First-principles data

compound, space group, system, theory, remark, substitution energy E_sub [eV]
yttrium silicide (Y3Si4), "Cmcm, no. 63", "Ga replacing Si (next to 2 Si), substituted fraction x = 1/16", r²SCAN, doubtful: it includes the strain energy of another functional's geometry, 0.35
strontium platinum palladium arsenide (SrPtPd2As), "C2/m, no. 12", "Ba replacing Sr, substituted fraction x = 1/6", PBEsol, -, 0.21
Au2Ag intermetallic, "Fddd, no. 70", "Cd replacing Ag, substituted fraction x = 1/8", HSE06, -, -0.48
bixbyite diindium trioxide, "Ia-3, no. 206", "Ti replacing In (site 1 of 2), substituted fraction x = 1/16", MACE-MPA-0 (machine-learned potential), -, -3.62
Ca2Zn4Ga3Al intermetallic, "P-4m2, no. 115", "Li replacing Zn (site 2 of 3), substituted fraction x = 1/16", PET-MAD-S 1.6 (machine-learned potential), -, 0.19
hafnium triselenide, "P21/m, no. 11", "Ag replacing Se (site 2 of 3), substituted fraction x = 1/24", r2SCAN-L, doubtful: it includes the strain energy of another functional's geometry, 0.56
barium gold gallium germanide (Ba2Au3Ga4Ge), "C222, no. 21", "Cd replacing Ga (site 2 of 3), substituted fraction x = 1/12", rev-vdW-DF2, doubtful: it includes the strain energy of another functional's geometry, 0.30
InGaSb2, R3m, "Ge substituting for In (site 2 of 2), 1 in 8", MACE-MPA-0 (machine-learned potential), -, 0.72
Pt4Ni3Al2, C2/m, "Au substituting for Pt (next to 4 Al, 4 Ni and 4 Pt), 1 in 16", HSE06, -, 0.87
Pt3NiAl2, C2/m, "Ir substituting for Pt (next to 6 Al, 2 Ni and 4 Pt), 1 in 18", optB88-vdW, doubtful: it includes the strain energy of another functional's geometry, 0.43
luzonite Cu3AsS4, -, "Mo replacing As, substituted fraction x = 1/4", LDA, doubtful: it includes the strain energy of another functional's geometry, -1.39
ZnHg3Se2Te2, "Pm, no. 6", "S replacing Te (next to 4 Hg), substituted fraction x = 1/8", PBEsol, -, -0.39
ferroelectric LiNbO3, R3c, "Ir substituting for Nb, 1 in 8", PBEsol, -, 7.90
zirconium titanium silicide (ZrTiSi), "P31m, no. 157", "Ge replacing Si (next to 6 Ti and 3 Zr), substituted fraction x = 1/9", r²SCAN, -, 0.20
RaAs3, C2/m, "Cs substituting for Ra, 1 in 8", r2SCAN+SOC, doubtful: it includes the strain energy of another functional's geometry, 1.49
HfMoSb4, Cm, "Bi substituting for Sb (next to 3 Hf and 2 Mo), 1 in 32", PET-MAD-S 1.6 (machine-learned potential), -, 0.51
AlYGeO5, "Pbam, no. 55", "Si replacing Ge, substituted fraction x = 1/4", HSE06, -, -3.07
Li2CsH6N3, "Cmcm, no. 63", "Ge replacing N (5-fold site), substituted fraction x = 1/12", PBEsol, -, 2.44
niobium platinum sulfide (NbPtS4), "P-3m1, no. 164", "Cl replacing S (next to 3 Nb), substituted fraction x = 1/16", LDA, doubtful: it includes the strain energy of another functional's geometry, -0.69
Ru3NiAl4 intermetallic, "I4/mmm, no. 139", "Pt replacing Ni, substituted fraction x = 1/4", HSE06, doubtful: it includes the strain energy of another functional's geometry, -1.33
Sr2MgPoO6, C2/m, "Te substituting for Po, 1 in 4", PBEsol, doubtful: the cell isn't fully relaxed, -2.30
TaW3, P4/mmm, "Ti substituting for W (next to 8 W), 1 in 24", HSE06, doubtful: it includes the strain energy of another functional's geometry, 0.16
Ta2MoCo9, P4/mmm, "Fe substituting for Co (site 3 of 4), 1 in 36", SevenNet-0 (machine-learned potential), -, 0.00
Pt2Al intermetallic, "Pnma, no. 62", "Mn replacing Pt (site 1 of 2), substituted fraction x = 1/16", r2SCAN+rVV10, doubtful: it includes the strain energy of another functional's geometry, -0.16
vanadium arsenide (V5As3), "C2/c, no. 15", "P replacing As (next to 2 As and 8 V), substituted fraction x = 1/12", LDA, doubtful: it includes the strain energy of another functional's geometry, -1.28
monoclinic FeAsO4, P21/c, "Ni substituting for Fe, 1 in 8", PBEsol, not the ground state, 1.93
MgAu5Ag2 intermetallic, "C2/m, no. 12", "Zn replacing Mg, substituted fraction x = 1/4", HSE06, -, 0.99
pyrochlore calcium pyrotantalate, -, "Ga replacing Ca, substituted fraction x = 1/8", SevenNet-l3i5 (machine-learned potential), -, 3.81
Ga2In4PAs5, "C2, no. 5", "Ti replacing In (next to 3 As and 1 P), substituted fraction x = 1/12", SevenNet-0 (machine-learned potential), -, -0.69
Cd6S4SeTe, "P1, no. 1", "Al replacing Cd (next to 2 S, 1 Se and 1 Te), substituted fraction x = 1/12", r²SCAN, -, 0.40
YRh5SnP2, P4/mmm, "Ga substituting for Sn, 1 in 4", SG4, doubtful: it includes the strain energy of another functional's geometry, 0.50
ditantalum pentoxide, "Cmmm, no. 65", "vanadium replacing Ta, substituted fraction x = 1/8", HSE06, -, 2.59